Calculated properties

1. rhombohedral PtAu (space group R-3m): SevenNet-l3i5 (machine-learned potential) conventional cell volume (hexagonal axes, Z = 3) 100.9 Å³
2. Nb4W3 (space group R-3m): DFT-r2SCAN conventional cell volume (hexagonal axes, Z = 3) 354.9 Å³
3. rhombohedral Gd4HfN5 (space group R-3m): DFT-r2SCAN conventional cell volume (hexagonal axes) 433.2 Å³, number of atoms in the cell 30
4. SrAgAs (space group P63/mmc): DFT-PBE conventional cell volume 152.9 Å³, number of atoms in the cell 6
5. monoclinic Zr2Nb4Mn12Ga9C9 (space group C2/m): DFT-PBEsol conventional cell volume 822.2 Å³, number of formula units Z 2
6. trigonal ScAl3O6 (space group P-3m1): rigid-ion Morse (force field) conventional cell volume 95.37 Å³, number of formula units Z 1
7. orthorhombic Fe2Co (space group Cmmm): DFT-r2SCAN conventional cell volume 137.3 Å³, number of formula units Z 4
8. hexagonal MoN2 (space group P6_3/mmc): DFT-r2SCAN conventional cell volume (6 atoms) 56.94 Å³